First-principles data

cubic Au1 Ba2 O6 Y1 in Fm-3m, at 300 K by r2SCAN => 100 × F_cubic/F_harmonic at classical thermal displacements 14, 4ph percentage of the scattering rate of heat-carrying modes 24, coherences' conductivity κC as a percentage of total lattice thermal conductivity 5
FeAl3Si2(001) deposited on ZnTe(100) by r2SCAN+rVV10 => shortest interatomic distance across the interface 2.44 Å, interface dipole 0.891 eV
triclinic C12H19CuN5O2S in P-1 by r2SCAN+rVV10 => formation energy -0.10 eV atom⁻¹
Sc4Te4Se in C2/m by r2SCAN+SOC => D(E) averaged from about 0.2 eV below to about 0.2 eV above EF 0.449 states/eV per atom
NbFeAs in P-62m by PBEsol+DMFT (remark: not the ground state) => largest screened d-shell local moment in the paramagnetic phase 0.613 Bohr magnetons, highest instantaneous on-site magnetic moment of the d electrons 1.845 Bohr magnetons, quasiparticle mass renormalization 1.723
trigonal As3 Bi1 O6 in P-3 by r2SCAN+rVV10 => shear elastic modulus 10 GPa, Young modulus 26 GPa
LiBaCa3B3N6 in R-3m by DD-r2SCANH => calculated band gap Eg 4.74 eV
orthorhombic Br2 Cd1 Cl2 Tl2 in Ama2, (100) face by r2SCAN+rVV10 => surface energy 0.24 J m⁻²
cubic Laves phase ytterbium dialuminide by r2SCAN => real part of the dielectric constant at a wavelength of 633 nm -1.3, imaginary permittivity ε″ at 633 nm 20
La2MgPt2Zn3 in Cm by r2SCAN => 5d-projected electron count per La site in the occupied bands 2.6, DOS-weighted average of E − EF over occupied La 5d states -2.53 eV, 4f-projected electron count per La site in the occupied bands 0.2, DOS-weighted average of E − EF over occupied La 4f states -1.91 eV, 5d-projected electron count per Pt site in the occupied bands 9.2, DOS-weighted average of E − EF over occupied Pt 5d states -3.56 eV
InGaN2(100) [wurtzite (11-20)]/Ca3WO6(001) heterostructure by r2SCAN+rVV10 with HSE06 band edges => valence band discontinuity ΔEv (positive if higher in InGaN2) 2.53 eV, conduction band discontinuity ΔEc (positive if higher in InGaN2) -0.49 eV
La5YN5 in C2/m by r2SCAN => ħω_p (intraband, unscreened) 3.88 eV, minimum unscreened ħω_p over polarizations 3.27 eV, first (lowest) plasmon energy 1.72 eV, width Δ(ħω) of the transparency band above the plasmon 0.00 eV, total solar absorptance of an opaque surface 62 %, daylight transmittance of a 10 nm film 66 %